First-principles data

tetragonal TiBa4Sb4 (space group P42/nmc, no. 137)
functional: r2SCAN+rVV10
highest mode slope: 6.3 cm-1/GPa
highest mode Gruneisen parameter: 0.82
least Gruneisen parameter of modes from 50 cm-1: -0.4
bulk modulus: 34 GPa

BiAuS2 (space group R-3m)
functional: r2SCAN+rVV10
highest mode slope: 7.8 cm-1/GPa
highest mode Gruneisen parameter: 0.86
least Gruneisen parameter of modes from 50 cm-1: 0.46
bulk modulus: 44 GPa